Simulation summary

formula, space group, method, remark, result
BeMg4Se2Te3, Imm2, GGA-PBEsol, -, "Hill-averaged shear modulus GH 15.69 GPa; isotropic Young's modulus in the Voigt–Reuss–Hill (VRH) scheme 42.12 GPa; Hill-averaged Poisson ratio 0.342; speed of sound (longitudinal, polycrystalline) 4.128 km/s; transverse wave speed cT in a polycrystalline solid 2.022 km/s"
Ga2Al4AsBi5, P3m1, r²SCAN, -, Hill-averaged shear modulus GH 26.48 GPa; isotropic Young's modulus in the Voigt–Reuss–Hill (VRH) scheme 66.93 GPa; elastic modulus C11 86.37 GPa; elastic modulus C12 31.60 GPa; elastic modulus C13 23.59 GPa; elastic modulus C33 95.16 GPa
AlAgMg2Ba, I4mm, PET-OMat-S (machine-learned potential), -, Hill-averaged shear modulus GH 8.56 GPa; isotropic Young's modulus in the Voigt–Reuss–Hill (VRH) scheme 23.59 GPa; elastic modulus C11 46.88 GPa; elastic modulus C12 23.19 GPa; elastic modulus C13 30.35 GPa; elastic modulus C33 32.60 GPa
Sc4HfTiIn6, I4/mmm, MACE-MPA-0 (machine-learned potential), -, "Hill-averaged shear modulus GH 42.90 GPa; isotropic Young's modulus in the Voigt–Reuss–Hill (VRH) scheme 108.2 GPa; largest normal-mode wavenumber at the simulation cell's Brillouin-zone center 214.7 cm-1; alloy formation enthalpy from the P4/mmm parent compounds Sc2HfIn3 and Sc2TiIn3 2.003 meV per atom; Hill-averaged Poisson ratio 0.262; speed of sound (longitudinal, polycrystalline) 4.369 km/s"
Rb2BaCd2Se4, C2/m, PET-OMat-S (machine-learned potential), -, "Hill-averaged shear modulus GH 7.96 GPa; isotropic Young's modulus in the Voigt–Reuss–Hill (VRH) scheme 20.34 GPa; Hill-averaged Poisson ratio 0.278; speed of sound (longitudinal, polycrystalline) 2.417 km/s; transverse wave speed cT in a polycrystalline solid 1.340 km/s; θD from the mean sound velocity 135.4 K"
AlGa2B2N5, R3m, PET-OMat-S (machine-learned potential), -, Hill-averaged shear modulus GH 100.8 GPa; isotropic Young's modulus in the Voigt–Reuss–Hill (VRH) scheme 262.1 GPa; elastic modulus C11 320.1 GPa; elastic modulus C12 197.6 GPa; elastic modulus C13 92.01 GPa; elastic modulus C33 583.5 GPa
Ni5Mn4, I4/mmm, MEAM (force field), not the ground state, Hill-averaged shear modulus GH 60.37 GPa; isotropic Young's modulus in the Voigt–Reuss–Hill (VRH) scheme 161.1 GPa; elastic modulus C11 254.0 GPa; elastic modulus C12 101.0 GPa; elastic modulus C13 133.3 GPa; elastic modulus C33 212.8 GPa
AlPTe3Se, P1, SevenNet-l3i5 (machine-learned potential), -, "Hill-averaged shear modulus GH 7.23 GPa; isotropic Young's modulus in the Voigt–Reuss–Hill (VRH) scheme 18.49 GPa; Hill-averaged Poisson ratio 0.278; speed of sound (longitudinal, polycrystalline) 2.280 km/s; transverse wave speed cT in a polycrystalline solid 1.264 km/s; θD from the mean sound velocity 132.4 K"
Ru2ZrGe, P4/mmm, r²SCAN, -, Hill-averaged shear modulus GH 91.71 GPa; isotropic Young's modulus in the Voigt–Reuss–Hill (VRH) scheme 241.2 GPa; elastic modulus C11 311.5 GPa; elastic modulus C12 171.2 GPa; elastic modulus C13 166.7 GPa; elastic modulus C33 322.8 GPa
GaIn3N3As, P3m1, GGA-PBEsol, -, Hill-averaged shear modulus GH 28.19 GPa; isotropic Young's modulus in the Voigt–Reuss–Hill (VRH) scheme 77.61 GPa; elastic modulus C11 150.4 GPa; elastic modulus C12 74.34 GPa; elastic modulus C13 77.35 GPa; elastic modulus C33 189.9 GPa
HfSc2MgO6, R-3, GGA-PBEsol, -, Hill-averaged shear modulus GH 73.64 GPa; isotropic Young's modulus in the Voigt–Reuss–Hill (VRH) scheme 184.7 GPa; elastic modulus C11 347.8 GPa; elastic modulus C12 121.7 GPa; elastic modulus C13 44.76 GPa
Tl2Ca6O, Fm-3m, SevenNet-l3i5 (machine-learned potential), -, Hill-averaged shear modulus GH 14.08 GPa; isotropic Young's modulus in the Voigt–Reuss–Hill (VRH) scheme 35.42 GPa; elastic modulus C11 36.80 GPa; elastic modulus C12 18.17 GPa; elastic modulus C44 18.58 GPa; Hill-averaged Poisson ratio 0.258
Al2NP, R3m, PET-OMat-S (machine-learned potential), -, Hill-averaged shear modulus GH 49.31 GPa; isotropic Young's modulus in the Voigt–Reuss–Hill (VRH) scheme 128.5 GPa; elastic modulus C11 161.8 GPa; elastic modulus C12 66.55 GPa; elastic modulus C13 70.19 GPa; elastic modulus C33 262.6 GPa
Sn4TiS8Se2, C2/m, PET-OMAD-S+D3(BJ) (machine-learned potential), -, Hill-averaged shear modulus GH 26.34 GPa; isotropic Young's modulus in the Voigt–Reuss–Hill (VRH) scheme 66.18 GPa; Hill-averaged Poisson ratio 0.256
LaCd2Ca, Fm-3m, PET-OMAD-S (machine-learned potential), -, Hill-averaged shear modulus GH 18.16 GPa; isotropic Young's modulus in the Voigt–Reuss–Hill (VRH) scheme 47.64 GPa; elastic modulus C11 54.68 GPa; elastic modulus C12 35.74 GPa; elastic modulus C44 28.05 GPa; Hill-averaged Poisson ratio 0.311
CaAu2AgZn2, P-3m1, MACE-MPA-0 (machine-learned potential), -, Hill-averaged shear modulus GH 23.09 GPa; isotropic Young's modulus in the Voigt–Reuss–Hill (VRH) scheme 61.02 GPa; elastic modulus C11 116.9 GPa; elastic modulus C12 64.71 GPa; elastic modulus C13 38.04 GPa; elastic modulus C33 54.54 GPa